DFT results

Crystal & Symmetry & experiment & Method & Formation energy per atom [eV atom⁻¹] \\
\hline
Cd$_{4}$P$_{2}$I$_{3}$ & Pbca, orthorhombic & - & BEEF-vdW & -0.4 \\
GaCuPt$_{2}$ & P4/mmm, tetragonal & - & MACE-MPA-0 (machine-learned potential) & -0.5 \\
Lu2RuSn2 & Pbam & - & DFT (r2SCAN) & -0.6 \\
ZnAuRh & P6$_{3}$/mmc, hexagonal & - & DFT (r2SCAN) & -0.2 \\
Co$_{3}$CsGe$_{4}$ & R$\bar{3}$m, rhombohedral & - & r2SCAN+rVV10 & -0.1 \\
Co2GeTa4Se12 & C2/m & - & r2SCAN+rVV10 & -0.7 \\
SnGe6Si & I-4 & - & hybrid DFT (HSE06) & 0.0 \\
Ca$_{2}$FeAlO$_{5}$ (C4AF) & Ima2, orthorhombic & formation enthalpy = -5066.8 kJ/mol for Ca4Al2Fe2O10 (298 K) & r2SCAN+U & -2.9 \\